compound & symmetry & method & mean atomic volume [Å3/atom] \\
\hline
Ti2Fe2RuIrAl2 & P-4m2 & r²SCAN & 13.2 \\
OsSrK2O6 & Fm-3m & vdW-DF3-opt2 & 15.6 \\